Within B3LYP, monazite-type SrSeO4 is found to have a conventional cell volume (24 atoms) of 365.3 Å³ and a volume per atom of 15.22 Å³.
hexagonal BeLiGe (P-6m2, No. 187) was studied in r2SCAN, where its conventional cell volume equals 120.3 Å³ and its number of atoms in the cell equals 9.
orthorhombic ZnRh2Ge3 (Fmm2, No. 42) was studied in PBE, where its conventional cell volume (Z = 4) equals 385.4 Å³ and its volume per atom equals 16.06 Å³.
Within r2SCAN, cubic PaScRa2O6 (Fm-3m, No. 225) is found to have a conventional cell volume (Z = 4) of 644.4 Å³ and a volume per atom of 16.11 Å³.